crystal	space group	theory	remark	result
La₂YTl₃S₃TeSe₂	P1	rev-vdW-DF2	-	volume of the conventional unit cell 367.8 Å³; number of formula units Z 1; volume per atom 30.65 Å³
Mo₂SSe₃	P3m1	GFN1-xTB (tight binding)	doubtful: it relaxed to a cell whose proportions differ from the given one's by over 8%	volume of the conventional unit cell 117.6 Å³; number of formula units Z 1
alpha-tungstia	P4/nmm	rev-vdW-DF2	-	volume of the conventional unit cell (8 atoms) 111.1 Å³; volume per atom 13.89 Å³
ScInTe3	R3m	r²SCAN	-	volume of the conventional unit cell (hexagonal axes, 15 atoms) 519.1 Å³
Ti₂NbTa₂C₅	R3m	GGA-PBEsol	-	volume of the conventional unit cell (hexagonal axes, Z = 3) 317.2 Å³
MgIn₂SnO₆	P3̄m1	PET-OMat-S+D3(BJ) (machine-learned potential)	-	volume of the conventional unit cell (Z = 1) 131.8 Å³
Cs₂CaCl₂I₂	I4/mmm	r2SCAN+D3(BJ)-ATM+SOC	-	volume of the conventional unit cell 564.2 Å³; number of formula units Z 2
FeRuCo₃Ni₃	P4̄m2	GGA-PBE	-	volume of the conventional unit cell 91.40 Å³; number of formula units Z 1
LiBe₂H₅	P2₁	GGA-PBE	-	volume of the conventional unit cell 132.6 Å³; number of formula units Z 2
Ru2Pt2CuAgAl12	I4mm	r²SCAN	-	volume of the conventional unit cell 620.9 Å³; number of formula units Z 2
LiCrMo₂O₈	P1̄	r2SCAN+U	-	volume of the conventional unit cell 312.0 Å³; number of formula units Z 2
Hf₈Zr₄Al₃Ga	Fmm2	LDA	-	volume of the conventional unit cell 1255 Å³; number of atoms in the cell 64
CdHgTe₂	R3m	GGA-PBEsol	-	volume of the conventional unit cell (hexagonal axes) 411.9 Å³; number of atoms in the cell 12
Ag₅Sn₂	P1̄	PET-MAD-S 1.6 (machine-learned potential)	-	volume of the conventional unit cell (Z = 1) 136.2 Å³
LiNbIrTl	F4̄3m	GGA-PBEsol	-	volume of the conventional unit cell 254.9 Å³; number of formula units Z 4; volume per atom 15.93 Å³
CsCl-type iron monoaluminide	-	SevenNet-l3i5 (machine-learned potential)	-	volume of the conventional unit cell (2 atoms) 23.66 Å³; volume per atom 11.83 Å³